First-principles data

BaMgAu₂In (No. 119) | DFT (r2SCAN) | resistivity–mean free path product along the worst axis: 21.8 ×10⁻¹⁶ Ω m²
Ta₂Nb₂Pd (No. 69) | DFT (r2SCAN) | resistivity–mean free path product along the worst axis: 12.4 ×10⁻¹⁶ Ω m²